First-principles data

We ran r²SCAN+rVV10 on Eu2SBr2 (space group P-3m1) (remark: the magnetic order is undecided) and found that its total spin moment per formula unit is 14.0 μB.

When cubic Sc₄PtAl (space group F4̄3m) is calculated with DFT (r2SCAN), the total magnetic moment is 0.99 μB per formula unit.

When tetragonal BaMgHgAs₂ (space group I4̄m2) is calculated with DFT (r2SCAN), the magnetic moment per formula unit is 0.00 μB.

We ran r²SCAN+rVV10 on MnTe (space group F-43m) and found that its net moment per formula unit is 0.00 μB.

We ran DFT (r2SCAN) on CuSeO4 (space group Cmcm) and found that its net magnetic moment is 0.00 μB/formula unit.

When tetragonal CsRh₂S₂ (space group I4/mmm) is calculated with DFT (r2SCAN) (remark: the magnetic order is undecided), the net moment per formula unit is 1.41 μB.

When orthorhombic Rb₂Zn₃S₄ (space group Ibam) is calculated with DFT (r2SCAN), the magnetic moment per formula unit is 0.00 μB.

When CaNiP4O12 (space group C2/c) is calculated with r²SCAN+U, the total magnetic moment per formula unit is 0.00 μB.

We ran DFT (r2SCAN) on cubic Nb₃Co₃C (space group Fd3̄m) and found that its net moment is 4.38 μB/formula unit.

When Dy2Rh2CuBi2 (space group P-4m2) is calculated with DFT (PBEsol) (remark: 4f moments left out), the magnetic moment is 0.00 μB/formula unit.

We ran DFT (r2SCAN) on Cr5B (space group P-3m1) and found that its total spin moment is 3.0 μB/formula unit.

We ran DFT (r2SCAN) on YZr3Zn8 (space group P3m1) and found that its net magnetic moment per formula unit is 4.59 μB.

We ran hybrid DFT (HSE06) on orthorhombic Eu₂NiPdZn₂Al₄ (space group Amm2) (remark: another spin order may be lower) and found that its total magnetic moment is 14.45 μB per formula unit.

When cubic Co₃VN₄ (space group P4̄3m) is calculated with DFT (r2SCAN), the total magnetic moment per formula unit is 2.09 μB.

When Mn3VO6 (space group R3) is calculated with r²SCAN+U, the magnetic moment is 4.0 μB per formula unit.

When monoclinic K₂BeICl₃ (space group P2₁) is calculated with DFT (r2SCAN), the net moment is 0.00 μB/formula unit.

When V4WS8 (space group P63/mmc) is calculated with DFT (r2SCAN), the magnetic moment per formula unit is 2.00 μB.

We ran r²SCAN+rVV10 on monoclinic Pb₂Cu(BO₃)₂ (space group C2/m) and found that its total spin moment is 0.00 μB per formula unit.

We ran PBEsol+SOC on cubic Cs₂UBr₆ (space group Fm3̄m) and found that its magnetic moment is 1.61 μB per formula unit.

When trigonal PrAl₂Si₂ (space group P3̄m1) is calculated with DFT (r2SCAN) (remark: other calculations of this phase find no net moment), the magnetic moment is 2.51 μB per formula unit.

When triclinic ZnCrP₂O₇ (space group P1̄) is calculated with r²SCAN+U (remark: the magnetic order is undecided), the magnetic moment is 4.00 μB/formula unit.

We ran DFT (r2SCAN) on orthorhombic Gd₂HfS₅ (space group Pnma) and found that its total spin moment per formula unit is 0.00 μB.

When Nd6Mg3O2N2Se6F2 (space group P-1) is calculated with DFT (r2SCAN) (remark: 4f moments left out), the magnetic moment per formula unit is 0.00 μB.

When Ge2As2O7 (space group P-1) is calculated with DFT (r2SCAN), the magnetic moment is 0.00 μB per formula unit.

We ran r²SCANh on cubic K₆Mo₂O₉ (space group Fm3̄m) and found that its total magnetic moment per formula unit is 0.00 μB.

We ran r²SCAN+U on Ge4Mo2O9 (space group Pbam) and found that its magnetic moment is 0.00 μB/formula unit.

We ran DFT (PBE) on K2S3 (space group Cmc21) and found that its total spin moment is 0.00 μB per formula unit.

When tetragonal Fe₂PtNi (space group P4/mmm) is calculated with DFT-LDA, the net moment per formula unit is 6.30 μB.

When tetragonal FeBi₂ (space group I4/mcm) is calculated with DFT (r2SCAN) (remark: other calculations of this phase find no net moment), the magnetic moment is 2.60 μB per formula unit.

When triclinic ZrTa₇V₇WO₄₀ (space group P1) is calculated with r²SCANh, the net magnetic moment per formula unit is 0.00 μB.

When ScTiC2 (space group I41/amd) is calculated with DFT (r2SCAN), the net magnetic moment is 0.00 μB/formula unit.

When Pb3I5Br (space group P-1) is calculated with DFT (PBE), the magnetic moment is 0.00 μB/formula unit.